r²SCAN gives the 197Au Mössbauer spectrum of ErAu (space group Pm-3m) a nuclear quadrupole splitting of Au of 0.00 mm/s.

r²SCAN gives the 197Au Mössbauer spectrum of cubic InAu2Dy (space group No. 225) a nuclear quadrupole splitting of Au of 0.00 mm/s.